Calculated properties

Q: What does r2SCAN give for V_{Ga} (q = 0) in LaPd2Ga (No. 62)?
A: The net moment change per monovacancy (ΔM_vac) is 0.00 μB.

Q: What does r2SCAN give for V_{Pd} (q = 0) in LaPdSb (No. 194)?
A: The net moment change per monovacancy (ΔM_vac) is 0.00 μB.

Task: estimate the r2SCAN result for V_{Sb} (q = 0) in Sr3Pd2Sb3 (No. 63).
Answer: net moment change per monovacancy (ΔM_vac) 0.00 μB

Task: estimate the r2SCAN result for V_{Ga} (q = 0) in RbGaH3 (No. 189).
Answer: net moment change per monovacancy (ΔM_vac) 1 μB

Q: What does LDA give for V_{Zn} (q = 0) in Zn24S23 (No. 6)?
A: The net moment change per monovacancy (ΔM_vac) is 0.00 μB.

Q: What does r2SCAN give for V_{N} (q = 0) in Mn3TiN4 (No. 139)?
A: The net moment change per monovacancy (ΔM_vac) is 0.22 μB.

Task: estimate the r2SCAN result for a neutral N vacancy in Sr2InN (Cmcm).
Answer: net moment change per monovacancy (ΔM_vac) 0.00 μB

Task: estimate the r2SCAN result for V_{O} (q = 0) in LuGaO3 (No. 185).
Answer: net moment change per monovacancy (ΔM_vac) 0.00 μB

Q: What does r2SCAN give for V_{S} (q = 0) in NaSr4SiS4 (No. 68)?
A: The net moment change per monovacancy (ΔM_vac) is 0.00 μB.

Task: estimate the r2SCAN result for V_{O} (q = 0) in Gd5Ru2O12 (No. 12).
Answer: net moment change per monovacancy (ΔM_vac) 0.00 μB

Task: estimate the r2SCAN result for V_{In} (q = 0) in BaPtIn2 (No. 63).
Answer: net moment change per monovacancy (ΔM_vac) 0.00 μB

Q: What does r2SCAN give for V_{N} (q = 0) in Mg3AsN (No. 167)?
A: The net moment change per monovacancy (ΔM_vac) is 0.00 μB.